BaLaIn (P4/nmm, #129) by r2SCAN → Drude plasma frequency 2.78 eV, √⟨v_F²⟩ 3.87 ×10⁵ m/s, ρ<sub>0λ</sub> product 26.5 ×10⁻¹⁶ Ω m², minimum plasma energy ħω_p 0.67 eV, maximum plasma frequency 3.38 eV, figure of merit ρλ along the optimal transport axis 18.1 ×10⁻¹⁶ Ω m²
VMo4 (C2/m) by r2SCAN → Drude plasma frequency 7.23 eV, √⟨v_F²⟩ 7.80 ×10⁵ m/s, ρ<sub>0λ</sub> product 7.72 ×10⁻¹⁶ Ω m², minimum plasma energy ħω_p 6.97 eV, maximum plasma frequency 7.64 eV, figure of merit ρλ along the optimal transport axis 6.96 ×10⁻¹⁶ Ω m²
ZrTiCS (P-6m2) by r2SCAN → Drude plasma frequency 2.80 eV, √⟨v_F²⟩ 4.36 ×10⁵ m/s, ρ<sub>0λ</sub> product 30.5 ×10⁻¹⁶ Ω m², minimum plasma energy ħω_p 2.00 eV, maximum plasma frequency 3.13 eV, figure of merit ρλ along the optimal transport axis 24.8 ×10⁻¹⁶ Ω m²
Ba<sub>8</sub>RhPd<sub>2</sub>Ag (P2/m, #10) by r2SCAN → Drude plasma frequency 1.44 eV, √⟨v_F²⟩ 3.31 ×10⁵ m/s, ρ<sub>0λ</sub> product 83.2 ×10⁻¹⁶ Ω m², minimum plasma energy ħω_p 1.20 eV, maximum plasma frequency 1.63 eV, figure of merit ρλ along the optimal transport axis 64.3 ×10⁻¹⁶ Ω m²
Sr<sub>2</sub>Pd<sub>4</sub>AuGa<sub>3</sub> (P-4m2, #115) by r2SCAN → Drude plasma frequency 4.65 eV, √⟨v_F²⟩ 6.02 ×10⁵ m/s, ρ<sub>0λ</sub> product 14.3 ×10⁻¹⁶ Ω m², minimum plasma energy ħω_p 3.33 eV, maximum plasma frequency 5.18 eV, figure of merit ρλ along the optimal transport axis 11.6 ×10⁻¹⁶ Ω m²
Nb<sub>2</sub>Pd<sub>8</sub>In (C2/m, #12) by r2SCAN → Drude plasma frequency 2.77 eV, √⟨v_F²⟩ 2.88 ×10⁵ m/s, ρ<sub>0λ</sub> product 20.4 ×10⁻¹⁶ Ω m², minimum plasma energy ħω_p 2.39 eV, maximum plasma frequency 2.95 eV, figure of merit ρλ along the optimal transport axis 18.2 ×10⁻¹⁶ Ω m²
CaPa2F11 (Ibam) by r2SCAN → Drude plasma frequency 0.17 eV, √⟨v_F²⟩ 0.19 ×10⁵ m/s, ρ<sub>0λ</sub> product 341 ×10⁻¹⁶ Ω m², minimum plasma energy ħω_p 0.09 eV, maximum plasma frequency 0.22 eV, figure of merit ρλ along the optimal transport axis 211 ×10⁻¹⁶ Ω m²
Ta<sub>2</sub>Co<sub>3</sub>P (P6<sub>3</sub>/mmc, #194) by r2SCAN → Drude plasma frequency 2.99 eV, √⟨v_F²⟩ 2.44 ×10⁵ m/s, ρ<sub>0λ</sub> product 14.6 ×10⁻¹⁶ Ω m², minimum plasma energy ħω_p 2.43 eV, maximum plasma frequency 3.88 eV, figure of merit ρλ along the optimal transport axis 9.58 ×10⁻¹⁶ Ω m²
Mo<sub>4</sub>BeB<sub>3</sub> (Pmm2, #25) by r2SCAN → Drude plasma frequency 5.57 eV, √⟨v_F²⟩ 5.65 ×10⁵ m/s, ρ<sub>0λ</sub> product 9.74 ×10⁻¹⁶ Ω m², minimum plasma energy ħω_p 4.92 eV, maximum plasma frequency 6.25 eV, figure of merit ρλ along the optimal transport axis 7.49 ×10⁻¹⁶ Ω m²
HfTiFeCo (F-43m) by r2SCAN → Drude plasma frequency 4.42 eV, √⟨v_F²⟩ 5.37 ×10⁵ m/s, ρ<sub>0λ</sub> product 13.8 ×10⁻¹⁶ Ω m², current spin polarization 78 %
ScTiCu<sub>4</sub>Ga<sub>2</sub> (P4/mmm, #123) by r2SCAN → Drude plasma frequency 4.24 eV, √⟨v_F²⟩ 6.24 ×10⁵ m/s, ρ<sub>0λ</sub> product 17.5 ×10⁻¹⁶ Ω m², minimum plasma energy ħω_p 4.17 eV, maximum plasma frequency 4.37 eV, figure of merit ρλ along the optimal transport axis 17.3 ×10⁻¹⁶ Ω m²
Ca<sub>3</sub>Ag<sub>7</sub>Ga<sub>4</sub> (C2/m, #12) by r2SCAN → Drude plasma frequency 4.21 eV, √⟨v_F²⟩ 5.85 ×10⁵ m/s, ρ<sub>0λ</sub> product 17.4 ×10⁻¹⁶ Ω m², minimum plasma energy ħω_p 3.60 eV, maximum plasma frequency 4.95 eV, figure of merit ρλ along the optimal transport axis 12.9 ×10⁻¹⁶ Ω m²
Rh<sub>2</sub>Zn<sub>2</sub>B (P4/mbm, #127) by r2SCAN → Drude plasma frequency 4.90 eV, √⟨v_F²⟩ 7.11 ×10⁵ m/s, ρ<sub>0λ</sub> product 15.7 ×10⁻¹⁶ Ω m², minimum plasma energy ħω_p 2.95 eV, maximum plasma frequency 7.40 eV, figure of merit ρλ along the optimal transport axis 6.78 ×10⁻¹⁶ Ω m²
La<sub>5</sub>Cu<sub>2</sub>Sb (I4/mcm, #140) by r2SCAN → Drude plasma frequency 2.17 eV, √⟨v_F²⟩ 2.37 ×10⁵ m/s, ρ<sub>0λ</sub> product 26.7 ×10⁻¹⁶ Ω m², minimum plasma energy ħω_p 2.15 eV, maximum plasma frequency 2.22 eV, figure of merit ρλ along the optimal transport axis 25.9 ×10⁻¹⁶ Ω m²
BaCu<sub>2</sub>Ga (Pmmn, #59) by r2SCAN → Drude plasma frequency 4.27 eV, √⟨v_F²⟩ 5.77 ×10⁵ m/s, ρ<sub>0λ</sub> product 16.7 ×10⁻¹⁶ Ω m², minimum plasma energy ħω_p 2.27 eV, maximum plasma frequency 5.17 eV, figure of merit ρλ along the optimal transport axis 12.3 ×10⁻¹⁶ Ω m²
Ba<sub>6</sub>Pb<sub>2</sub>NF (Fm-3m, #225) by r2SCAN+rVV10 → Drude plasma frequency 0.46 eV, √⟨v_F²⟩ 3.96 ×10⁵ m/s
PdS (palladium sulfide) (P4<sub>2</sub>/mmc, #131) by r2SCAN → Drude plasma frequency 0.42 eV, √⟨v_F²⟩ 1.48 ×10⁵ m/s, ρ<sub>0λ</sub> product 480 ×10⁻¹⁶ Ω m², minimum plasma energy ħω_p 0.40 eV, maximum plasma frequency 0.44 eV, figure of merit ρλ along the optimal transport axis 418 ×10⁻¹⁶ Ω m²
AgNiPd<sub>2</sub>O<sub>6</sub> (C2/m, #12) by r2SCAN+U → Drude plasma frequency 0.26 eV, √⟨v_F²⟩ 1.11 ×10⁵ m/s, ρ<sub>0λ</sub> product 921 ×10⁻¹⁶ Ω m², minimum plasma energy ħω_p 0.24 eV, maximum plasma frequency 0.27 eV, figure of merit ρλ along the optimal transport axis 860 ×10⁻¹⁶ Ω m²
Sc<sub>2</sub>RhAl (P4/mmm, #123) by r2SCAN → Drude plasma frequency 4.47 eV, √⟨v_F²⟩ 4.89 ×10⁵ m/s, ρ<sub>0λ</sub> product 13.4 ×10⁻¹⁶ Ω m², minimum plasma energy ħω_p 4.22 eV, maximum plasma frequency 4.59 eV, figure of merit ρλ along the optimal transport axis 12.7 ×10⁻¹⁶ Ω m²
Ba2PdZn4Si3 (P-4m2) by r2SCAN → Drude plasma frequency 3.40 eV, √⟨v_F²⟩ 6.09 ×10⁵ m/s, ρ<sub>0λ</sub> product 28.7 ×10⁻¹⁶ Ω m², minimum plasma energy ħω_p 1.64 eV, maximum plasma frequency 3.99 eV, figure of merit ρλ along the optimal transport axis 21.5 ×10⁻¹⁶ Ω m²
PdAu<sub>2</sub>Te<sub>6</sub> (P-31m, #162) by r2SCAN+rVV10 → Drude plasma frequency 6.20 eV, √⟨v_F²⟩ 8.64 ×10⁵ m/s, ρ<sub>0λ</sub> product 12.2 ×10⁻¹⁶ Ω m², minimum plasma energy ħω_p 5.93 eV, maximum plasma frequency 6.71 eV, figure of merit ρλ along the optimal transport axis 10.7 ×10⁻¹⁶ Ω m²
HfMn<sub>3</sub>Rh<sub>4</sub> (Im-3m, #229) by r2SCAN → Drude plasma frequency 4.24 eV, √⟨v_F²⟩ 4.55 ×10⁵ m/s, ρ<sub>0λ</sub> product 14.3 ×10⁻¹⁶ Ω m², current spin polarization 7 %
TiTaPdCu (P4mm, #99) by r2SCAN → Drude plasma frequency 4.29 eV, √⟨v_F²⟩ 4.49 ×10⁵ m/s, ρ<sub>0λ</sub> product 12.4 ×10⁻¹⁶ Ω m², minimum plasma energy ħω_p 3.29 eV, maximum plasma frequency 4.71 eV, figure of merit ρλ along the optimal transport axis 10.3 ×10⁻¹⁶ Ω m²
ZrIr<sub>5</sub> (Cmmm, #65) by r2SCAN → Drude plasma frequency 5.25 eV, √⟨v_F²⟩ 4.26 ×10⁵ m/s, ρ<sub>0λ</sub> product 8.57 ×10⁻¹⁶ Ω m², minimum plasma energy ħω_p 3.74 eV, maximum plasma frequency 5.99 eV, figure of merit ρλ along the optimal transport axis 6.79 ×10⁻¹⁶ Ω m²